Calculated properties

formula  space group  functional  remark  result  expt.
T′-La438  -  r2SCAN  -  Néel temperature 300 K; mean-field ordering temperature 727 K; Curie–Weiss temperature 141 K; energy span of the magnon dispersion 504 meV; maximum spin wave speed c_max 54 km/s; velocity of the slowest spin waves 0.93 km/s  Néel temperature 105 K (coincides with metal-insulator transition)
monoclinic La2NbO4  Cm, no. 8  r2SCAN  -  magnetization M 0.02 Bohr magnetons per atom  -
a-Y0.8Si0.2O1.6/GaN  -  r²SCAN with hybrid band edges  a learned potential made the glass  valence-band offset ΔE_v (barrier for holes) 0.941 eV  -
tetragonal tungsten oxytetrabromide (WOBr4)  I4, no. 79  r²SCAN+rVV10 and r²SCAN  -  phonon frequency ω of the mode with the highest Raman intensity 238 cm⁻¹; integrated intensity of the strongest Raman line as a percentage of the total 22; differential Raman cross section per unit volume of the strongest line 5800 ×10⁻⁹ per cm per sr; summed Raman efficiency ΣS_i (all peaks) 26000 ×10⁻⁹ per cm per sr; orientationally averaged clamped-ion permittivity 6.06  -